{"formula": "Sc3SnC (scandium tin carbide)", "sg": "Pm-3m", "xc": "DFT (r2SCAN)", "scattering efficiency per unit path length and solid angle of the strongest Raman peak [×10⁻⁹ per cm per sr]": 0, "Raman efficiency summed over all modes [×10⁻⁹ per cm per sr]": 0}